First-principles data

Q: What does PET-OMat-S (machine-learned potential) give for RhFeNb6 in Pm-3?
A: The unit cell volume (Z = 1) is 135.8 Å³ and the volume per atom is 16.98 Å³.

Task: estimate the SevenNet-0 (machine-learned potential) result for ZnNiPdBa in R3m.
Answer: unit cell volume (hexagonal axes) 275.2 Å³ and number of atoms in the cell 12

Task: estimate the DFT (PBE) result for α-Al4SiC4.
Answer: unit cell volume 205.2 Å³ and number of atoms in the cell 18

Task: estimate the PBE+D3 result for B2 IrLu.
Answer: unit cell volume 36.70 Å³ and number of formula units Z 1

Q: What does r2SCAN meta-GGA give for SrTe in P63/mmc?
A: The unit cell volume is 152.9 Å³ and the number of atoms in the cell is 4.

Q: What does r2SCAN meta-GGA give for In2MgCa2 in C2/m?
A: The unit cell volume is 582.4 Å³ and the number of atoms in the cell is 20.

Q: What does r2SCAN+rVV10 give for Zn4HgSTe4 in R3m?
A: The unit cell volume (hexagonal axes) is 825.6 Å³ and the number of formula units Z is 3.

Q: What does DFT (PBE) give for SnCa5 in I4/mcm?
A: The unit cell volume is 907.2 Å³, the number of formula units Z is 4 and the volume per atom is 37.80 Å³.

Task: estimate the PET-MAD-S 1.6 (machine-learned potential) result for LiPSe2 in Cm.
Answer: unit cell volume (Z = 2) 164.5 Å³

Task: estimate the DFT (PBEsol) result for Sr2GaSiP in P21/m.
Answer: unit cell volume 271.9 Å³ and number of atoms in the cell 10

Task: estimate the MACE-MPA-0 (machine-learned potential) result for Ru2Pt in C2/m.
Answer: unit cell volume (12 atoms) 172.3 Å³

Task: estimate the rev-vdW-DF2 result for AlScTe3 in Cmc21.
Answer: unit cell volume (Z = 4) 623.5 Å³ and volume per atom 31.18 Å³